| compound | symmetry | theory | result |
|---|---|---|---|
| KGeBrF2 | P2_1/m, monoclinic | r2SCAN+rVV10 | Bader volume averaged over K sites 20.6 Å3; Bader volume averaged over Ge sites 20.1 Å3; Bader volume averaged over Br sites 38.7 Å3; Bader volume averaged over F sites 16.8 Å3 |
| Sr2PdZn2 | Amm2 | DFT-r2SCAN | Bader volume averaged over Sr sites 21.0 Å3; Bader volume averaged over Pd sites 29.4 Å3; Bader volume averaged over Zn sites 29.1 Å3 |
| pentahydroborite (CaB2O(OH)6·2H2O) | - | r2SCAN+rVV10 | Bader volume averaged over Ca sites 11.8 Å3; Bader volume averaged over H sites 1.7 Å3; Bader volume averaged over B sites 1.2 Å3; Bader volume averaged over O sites 15.4 Å3 |
| Fe2Si2O7 | P21/c | r2SCAN+U | Bader volume averaged over Fe sites 9.4 Å3; Bader volume averaged over Si sites 2.8 Å3; Bader volume averaged over O sites 17.8 Å3 |
| RbKYb2P2 | P4mm | r2SCAN+rVV10 | Bader volume averaged over Rb sites 31.7 Å3; Bader volume averaged over K sites 25.5 Å3; Bader volume averaged over Yb sites 19.2 Å3; Bader volume averaged over P sites 44.9 Å3 |
| TiNi5Al4 | P4/mmm, tetragonal | DFT-r2SCAN | Bader volume averaged over Ti sites 10.3 Å3; Bader volume averaged over Ni sites 17.4 Å3; Bader volume averaged over Al sites 5.8 Å3 |
| La2RhIr3P4 | P-4m2, tetragonal | DFT-r2SCAN | Bader volume averaged over La sites 19.1 Å3; Bader volume averaged over Rh sites 16.8 Å3; Bader volume averaged over Ir sites 18.8 Å3; Bader volume averaged over P sites 14.8 Å3 |
| Zr9V4S | Cmcm, orthorhombic | DFT-r2SCAN | Bader volume averaged over Zr sites 20.6 Å3; Bader volume averaged over V sites 17.9 Å3; Bader volume averaged over S sites 21.6 Å3 |
| KMnPO4 | P-1 | r2SCAN+U | Bader volume averaged over K sites 20.5 Å3; Bader volume averaged over Mn sites 12.4 Å3; Bader volume averaged over P sites 2.8 Å3; Bader volume averaged over O sites 17.3 Å3 |
| BaRhAl4Si2 | P4/mmm, tetragonal | DFT-r2SCAN | Bader volume averaged over Ba sites 23.8 Å3; Bader volume averaged over Rh sites 37.0 Å3; Bader volume averaged over Al sites 8.8 Å3; Bader volume averaged over Si sites 28.2 Å3 |
| C14H12O2 | P-1, triclinic | r2SCAN+rVV10 | Bader volume averaged over C sites 10.4 Å3; Bader volume averaged over H sites 6.4 Å3; Bader volume averaged over O sites 16.2 Å3 |
| Ti5NbCo4 | P4/mmm, tetragonal | DFT-r2SCAN | Bader volume averaged over Ti sites 10.4 Å3; Bader volume averaged over Nb sites 21.9 Å3; Bader volume averaged over Co sites 17.0 Å3 |
| Fe4O3F5 | Cm, monoclinic | r2SCAN+U | Bader volume averaged over Fe sites 8.1 Å3; Bader volume averaged over O sites 13.5 Å3; Bader volume averaged over F sites 12.4 Å3 |
| V3Si2O8 | Pc, monoclinic | r2SCAN+U | Bader volume averaged over V sites 8.3 Å3; Bader volume averaged over Si sites 2.9 Å3; Bader volume averaged over O sites 12.6 Å3 |
| Np2Cl8F | P-1, triclinic | r2SCAN+rVV10 | Bader volume averaged over Np sites 17.2 Å3; Bader volume averaged over Cl sites 31.4 Å3; Bader volume averaged over F sites 14.5 Å3 |
| LaFe6Si6 | P6/mmm, hexagonal | DFT-r2SCAN | Bader volume averaged over La sites 17.7 Å3; Bader volume averaged over Fe sites 11.5 Å3; Bader volume averaged over Si sites 14.9 Å3 |
| Sr4Ti3VO12 | I4/mmm, tetragonal | r2SCAN+U | Bader volume averaged over Sr sites 15.4 Å3; Bader volume averaged over Ti sites 6.6 Å3; Bader volume averaged over V sites 6.7 Å3; Bader volume averaged over O sites 12.4 Å3 |
| K3AgU2S6 | C2/m, monoclinic | r2SCAN+rVV10 | Bader volume averaged over K sites 20.6 Å3; Bader volume averaged over Ag sites 20.8 Å3; Bader volume averaged over U sites 19.6 Å3; Bader volume averaged over S sites 30.7 Å3 |
| Ba2ZnF7 | C2/c, monoclinic | DFT-r2SCAN | Bader volume averaged over Ba sites 23.4 Å3; Bader volume averaged over Zn sites 8.7 Å3; Bader volume averaged over F sites 14.5 Å3 |
| C14H8CdN4O4 | P21/c | r2SCAN+rVV10 | Bader volume averaged over Cd sites 15.1 Å3; Bader volume averaged over C sites 9.2 Å3; Bader volume averaged over O sites 16.2 Å3; Bader volume averaged over N sites 13.0 Å3; Bader volume averaged over H sites 5.5 Å3 |
| Hf2PtAl3 | P6_3/mmc, hexagonal | DFT-r2SCAN | Bader volume averaged over Hf sites 16.2 Å3; Bader volume averaged over Pt sites 31.6 Å3; Bader volume averaged over Al sites 12.2 Å3 |
| C6H8CuN10O2 | P2_1/c, monoclinic | r2SCAN+rVV10 | Bader volume averaged over Cu sites 9.7 Å3; Bader volume averaged over C sites 6.7 Å3; Bader volume averaged over O sites 15.3 Å3; Bader volume averaged over N sites 12.6 Å3; Bader volume averaged over H sites 4.9 Å3 |
| RaTc2P2 | I4/mmm, tetragonal | DFT-r2SCAN | Bader volume averaged over Ra sites 29.2 Å3; Bader volume averaged over Tc sites 17.0 Å3; Bader volume averaged over P sites 21.3 Å3 |
| Ba2MnTiO6 | Fm-3m, cubic | r2SCAN+U | Bader volume averaged over Ba sites 19.6 Å3; Bader volume averaged over Mn sites 6.9 Å3; Bader volume averaged over Ti sites 7.0 Å3; Bader volume averaged over O sites 11.7 Å3 |